First-principles data

HfMgN2 (space group I41/amd), at 600 K by DFT-r2SCAN -> percentage ratio of third-order to harmonic forces under classical thermal sampling 15, four-phonon share of heat-carrying phonon scattering in per cent 20, tunnelling contribution as a percentage of thermal conductivity 7
Nb3SBr7 (space group P3m1), at 300 K by r2SCAN+rVV10 -> percentage ratio of third-order to harmonic forces under classical thermal sampling 15, four-phonon share of heat-carrying phonon scattering in per cent 4, tunnelling contribution as a percentage of thermal conductivity 2
VCr3GaTe8 (space group R3m), at 600 K by r2SCAN+rVV10 -> percentage ratio of third-order to harmonic forces under classical thermal sampling 28, four-phonon share of heat-carrying phonon scattering in per cent 25, tunnelling contribution as a percentage of thermal conductivity 20
FeAs4 (space group C2/m), at 600 K by DFT-r2SCAN -> percentage ratio of third-order to harmonic forces under classical thermal sampling 18, four-phonon share of heat-carrying phonon scattering in per cent 8, tunnelling contribution as a percentage of thermal conductivity 1